Computed values

According to r2SCAN, Co7Pd (Fm-3m) has a m(Pd) of 0.31 μB.

According to r2SCAN, ReCePO (P4/nmm) has a m(Ce) of 0.61 μB and a m(Re) of -0.04 μB.